First-principles data

formula; symmetry; system; measured; theory; remark; result
CsAgAl2Br8; P-3; -; -; r²SCAN+rVV10; -; occupied Br 4p band centre relative to the VBM -2.00 eV
rhombohedral MnGeB2O6; R-3; -; -; r²SCAN+U; -; energy separation to the next valence band of the same spin 0.02 eV
gallium(III) antimonide; -; -; band gap 0.68 eV (zinc-blende, direct); HSE06+D3; -; calculated energy gap 1.11 eV
orthorhombic Sn2PdMg; Cmcm; -; -; r2SCAN meta-GGA; -; "bare Drude plasma energy 5.32 eV; minimum unscreened plasma energy over polarizations 5.21 eV; position of the lowest plasmon resonance 13.76 eV; LSPR quality factor −ε′/ε″ (λ = 633 nm) 0.36; solar absorptance at zero transmittance 33 %; visible light transmittance of a 10 nm film 19 %"
monoclinic YBa3Sb3; C2/c; -; -; r²SCAN+rVV10; -; "hull distance 0.0 meV atom⁻¹; cohesion energy 4.11 eV atom⁻¹; crystal density 5.33 g/cc; formation energy with SOC -1.340 eV atom⁻¹"
β-LiAsSe2; -; hole-type charge carriers; -; r²SCAN with spin–orbit coupling; The undoped crystal's own electrons and holes change the coefficient by 10 μV/K or more up to 10¹⁹ per cm³ at 900 K, and the second set's often at heavier doping and lower temperature too. Those values, of which some even have their sign reversed, hang on the gap, and on giving electrons and holes the same relaxation time. r2SCAN usually makes a gap too narrow. HSE06 gives these bands a gap of 1.21 eV; "max. power factor/τ (T = 300 K) 13 ×10¹⁰ W/(m K² s); max. power factor/τ (T = 600 K) 34 ×10¹⁰ W/(m K² s); max. power factor/τ (T = 900 K) 50 ×10¹⁰ W/(m K² s)"
orthorhombic IrNi14Fe; Amm2; -; -; r2SCAN meta-GGA; -; "Vzz at the Fe nucleus -3.30 ×10²¹ V/m²; η of the EFG at Fe 0.02"
CdZnSi2P4; I-4; -; -; DFT (PBEsol); -; static k value 13.0
orthorhombic In2SiO5; Cmcm; -; -; r2SCAN meta-GGA; -; "crystal density 5.789 g/cc; mean nearest-neighbor separation 1.867 Å; unit cell dimension a 3.882 Å; b-axis length 10.31 Å; c-axis lattice parameter 9.683 Å; mean distance d_avg of the 6 nearest atoms from the Si site 1.840 Å"
monoclinic Ga4Ca3Si2; C2/m; -; -; r2SCAN meta-GGA; -; "smallest first-neighbour distance of gallium 2.393 Å; longest center-to-vertex distance in the Ga coordination polyhedron 2.414 Å"
tetragonal Pt3TaMg2; P4/mmm; -; -; r2SCAN meta-GGA; -; mean density of states in a window of roughly ±0.4 eV centred on EF 0.392 states/eV per atom
Pd8In2S; P4/mmm; -; -; r2SCAN meta-GGA; -; phonon energy at which the cumulative resistivity at 77 K reaches 50% of its total 11 meV
orthorhombic Fe6NiCo; Cmmm; -; -; DFT (PBEsol); -; total magnetic moment per atom 2.06 Bohr magnetons per atom
tetragonal calcium dioxide; I4/mmm; -; -; r2SCAN meta-GGA; -; volume per atom 12.0 Å^3/atom
Cr2AlC; R3m; -; -; r2SCAN meta-GGA; -; "reflectance (λ = 450 nm) 44 %; reflectance (λ = 550 nm) 47 %; reflectance (λ = 633 nm) 48 %; reflectance (λ = 650 nm) 49 %"
triclinic Sn7Ge16MoO48; P1; -; -; r2SCAN meta-GGA; -; volume per atom 13.3 Å^3/atom
monoclinic TaMnMg2N4; P2/m; -; -; r2SCAN meta-GGA; -; "ε″ (interband, 3 eV) 9.6; ε″ (interband, 5 eV) 5.2"
mitrofanovite Pt3Te4; -; at 0.5 GPa; -; r2SCAN meta-GGA; -; mean density of states in a window of roughly ±0.2 eV centred on EF 0.310 states/eV per atom
Sc5Sb4Te; I4/m; -; -; r2SCAN meta-GGA; -; phonon cutoff energy 29 meV
triclinic C20H30Li2N2O12; P-1; -; -; r²SCAN+rVV10; -; "electron occupation of the 2p subshell per carbon atom 2.7; occupied C 2p band centre relative to the VBM -5.15 eV; electron occupation of the 2p subshell per oxygen atom 4.9; occupied O 2p band centre relative to the VBM -4.70 eV; electron occupation of the 2p subshell per nitrogen atom 3.8; occupied N 2p band centre relative to the VBM -5.73 eV"
tetragonal Cd2AsI; I-42d; -; -; HISS; -; minimum optical phonon frequency ω_min at the Γ point (imaginary modes negative) 30.09 cm^-1
hexagonal GaZr2; P63/mmc; -; -; HSEsol; -; mean density of states in a window of roughly ±0.4 eV centred on EF 0.738 states/eV per atom
α-magnesium sulphate; -; Mg self-interstitial; -; r²SCAN with HSE06 band edges; further charges may be stable; "trap level Et − Ev (2+/0) 4.73 eV; trap depth Ec − Et (2+/0) 3.06 eV"
hexagonal Rh2Mo; P63/mmc; -; -; HSE06 hybrid DFT; without LO-TO splitting; highest Γ-point phonon frequency 226 cm^-1